## Ba2FeOsO6 (space group #225)
r2SCAN results
net moment per formula unit: 0.00 μB

## Er2Cu2Pb (space group Cmmm)
r2SCAN results
remark: 4f moments left out
net moment per formula unit: 0.00 μB

## Y2PtGa (space group Amm2)
r2SCAN results
net moment per formula unit: 0.00 μB

## BaHAsO3 (space group #11)
r2SCAN results
net moment per formula unit: 0.00 μB

## CoNi3Mn4 (space group #229)
r2SCAN results
net moment per formula unit: 18.97 μB

## Hf2Ge8TaMoF32 (space group #2)
r2SCAN+rVV10 results
remark: the magnetic order is undecided
net moment per formula unit: 3.00 μB

## Zr2B2C (space group #194)
r2SCAN results
net moment per formula unit: 0.00 μB

## CsAuS (space group #63)
r2SCAN+rVV10 results
net moment per formula unit: 0.00 μB

## CeMn2UO8 (space group #82)
r2SCAN+U results
net moment per formula unit: 8.00 μB

## Hf3TiO8 (space group #1)
r2SCANh results
net moment per formula unit: 0.00 μB

## KAuAl2Te4 (space group #142)
r2SCAN results
net moment per formula unit: 0.00 μB

## L12 scandium trialuminide
r2SCAN+rVV10 results
net moment per formula unit: 0.00 μB

## KLu2Zn3Ge3 (space group #187)
r2SCAN results
net moment per formula unit: 0.00 μB

## Y4N2Te3 (space group #12)
r2SCAN results
net moment per formula unit: 0.00 μB

## Ba2LaMn2O7 (space group #139)
PBE+U results
remark: other calculations of this phase find no net moment
net moment per formula unit: 7.00 μB

## Ag8BAs7Se16 (space group P-1)
r2SCANh results
net moment per formula unit: 0.00 μB

## Sr2CaO3 (space group #164)
r2SCAN+rVV10 results
net moment per formula unit: 0.00 μB

## Ba4InNbO8 (space group #141)
r2SCAN results
net moment per formula unit: 0.00 μB

## Zr2CN (space group #194)
r2SCAN results
net moment per formula unit: 0.00 μB

## Fe(SeO3)F (space group #14)
r2SCAN+U results
net moment per formula unit: 0.00 μB

## NpNi2Si2 (space group I4/mmm)
AM05 results
remark: other calculations of this phase find no net moment
net moment per formula unit: 1.69 μB

## Cu2BeGeSe4 (space group #82)
HSE06 results
net moment per formula unit: 0.00 μB

## Sc2V2SnGe (space group #107)
PBEsol results
net moment per formula unit: 0.00 μB

## Co2PdPt2 (space group #12)
optPBE-vdW results
net moment per formula unit: 4.73 μB

## thulium monosulfide (space group #225)
LDA results
remark: other calculations of this phase find no net moment
net moment per formula unit: 1.15 μB

## HfOI (space group #59)
r2SCAN+rVV10 results
net moment per formula unit: 0.00 μB

## Ba2LaVO6 (space group #36)
r2SCAN results
net moment per formula unit: 0.00 μB

## ScCuSb (space group P63mc)
PBE results
net moment per formula unit: 0.00 μB

## Ag2SbO4 (space group P4122)
r2SCAN results
net moment per formula unit: 0.00 μB

## ScMnPb (space group P63/mmc)
vdW-DF results
remark: another spin order may be lower
net moment per formula unit: 2.95 μB

## Fe2Co2Ni (space group #107)
vdW-DF-cx results
remark: another spin order may be lower
net moment per formula unit: 8.55 μB

## Ca3Cr2Si4O14 (space group C2/c)
r2SCAN+U results
net moment per formula unit: 0.00 μB